Calculated properties

Calculations on MoTeSe [P-3m1] with rev-vdW-DF2 yield a volume per atom of 22.9 Å3/atom.